First-principles data

Calculations on KAgAl2Cl8 in R-3 with r2SCAN+rVV10 yield an energy spacing of the two uppermost valence bands of 0.00 eV.
Calculations on Al on Sn's site in SrSnO3 in Cmcm with r2SCAN with HSE06 band edges (remark: further charges may be stable) yield a zero-phonon energy for electron capture at a centre of charge 0 of 2.43 eV, a Franck-Condon shift dFC for capture of an electron by a center of charge 0 of 1.15 eV, a mean phonon energy ħω for electron capture at q = 0 of 51 meV, a lower limit of the Huang-Rhys parameter for electron capture at q = 0 of 22.6, a classical activation energy for non-radiative electron capture by a centre of charge 0 of 0.35 eV and an emission peak energy for radiative electron capture in charge state 0 of 1.27 eV.
With vdW-DF-C09, we obtain for CdZn2STe2 in I-4m2 (+1.5% uniaxial strain along [001]) a minimum optical phonon frequency ω_min at the Γ point (imaginary modes negative) of 20.78 cm-1.
With r2SCAN, we obtain for Ga5La3O12 in Ia-3d an energy above the hull (EAH) of 0.0 meV per atom, a cohesive energy per atom of 5.75 eV per atom and a ρ of 6.26 g/cc.